First-principles data

Q: What does DFT (r2SCAN) give for Ca₂Mg₃Zn (P6₃/mmc)?
A: The width of the hyperbolic region is 0.00 eV and the average imaginary part of the interband relative permittivity (800–2500 nm) is 47.

Q: What does DFT (r2SCAN) give for the (0001) surface plane of YZnGe (P6₃/mmc)?
A: The surface energy per unit area is 1.52 J m-2.

Task: estimate the DFT (r2SCAN) result for Y₂MnZn₄Ga₃ (P-4m2).
Answer: transverse elastic wave velocity in the polycrystal 2.772 km/s and Debye temperature from elastic constants 349.6 K

Q: What does DFT (PBEsol) give for YTeF (P63mc) (on the lattice of YSeF)?
A: The ε(0) is 13.0.

Task: estimate the r²SCAN+rVV10 result for TlCdPuCl₆ (P-31c).
Answer: electron density-of-states effective mass 15 m_e, effective DOS Nc (T = 300 K) 1.5e+21 per cm³, CB1–CB2 separation within the CBM spin channel 0.00 eV, energy offset to the CBM of the other spin channel 1.51 eV, hole density-of-states effective mass 24 m_e and effective density of states for holes at T = 300 K 3e+21 per cm³

Task: estimate the DFT (r2SCAN) result for RhCo₅ (P4/mmm) (on the lattice of RhCu5).
Answer: frequency of the lowest Γ-point optical mode (negative values denote imaginary frequencies) 100.8 1/cm

Q: What does rev-vdW-DF2 give for Cs₂(O₂)Br (C2/m)?
A: The mass density is 3.79 g/cm3 and the energy relative to competing phases is 36 meV per atom.

Q: What does hybrid DFT (HSE06) give for the (10-10) surface plane of Mg₂LaAu₄Zn (R-3m) (5.2 Å film)?
A: The DOS within ~0.2 eV of EF is 0.402 states/eV per atom.